We ran r²SCAN on BaCuAs2 (space group Cmcm, no. 63) ((001) biaxial strain, ε = -1%) and found that its maximum distance from Cu to its first-shell neighbors is 2.566 angstrom and its lattice strain perpendicular to the (001) planes is 0.749 %.
We ran r²SCAN on TiNiCu4Al2 (space group Pmmm) (-1% biaxial strain in the (010) plane) and found that its maximum distance from Cu to its first-shell neighbors is 2.791 angstrom.